When CuBi₃Cs₁₂O₁₁ (P1, no. 1) is calculated with r²SCAN+rVV10, the total magnetic moment is 0.00 μB/formula unit.